First-principles data

Crystal & Symmetry & Theory & Mean distance from Te to its 4 nearest neighbours [Å] \\
\hline
triclinic AgCuZnSiTe3Se & P1 & DFT-HSE06 & 2.644 \\